formula, symmetry, theory, remark, result
HfZrCo2Zn2, Pm, r2SCAN meta-GGA, -, volume of the unit cell 89.79 Å³; number of atoms in the cell 6; volume per atom 14.96 Å³
Rb2HoBiSe4, P2/m, r²SCAN+rVV10, -, volume of the unit cell 245.4 Å³; number of formula units Z 1
A7 P, R-3m, vdW-DF3-opt2, -, "volume of the unit cell (hexagonal axes, 6 atoms) 96.12 Å³; volume per atom 16.02 Å³"
O72SbTa15Zn32, "P3, trigonal", r2SCAN meta-GGA, -, volume of the unit cell 1312 Å³; number of atoms in the cell 120
N2NiOPb3, "P4/mmm, tetragonal", r2SCAN meta-GGA, -, volume of the unit cell 122.9 Å³; number of atoms in the cell 7; volume per atom 17.56 Å³
Pt-Ni compound Pt7Ni, "I4/mmm, tetragonal", DFT (PBEsol), not the ground state, volume of the unit cell 232.6 Å³; number of atoms in the cell 16
Cd3HgS3Se, "Ima2, orthorhombic", Stillinger-Weber (force field), -, volume of the unit cell 819.3 Å³; number of formula units Z 4
TiBr2, Cm, PET-OMat-S+D3(BJ) (machine-learned potential), -, volume of the unit cell (Z = 2) 133.9 Å³